DFT results

Task: estimate the GGA-PBE result for Ga3Al2PSb4 (Imm2).
Answer: conventional cell volume 564.9 Å³ and number of atoms in the cell 20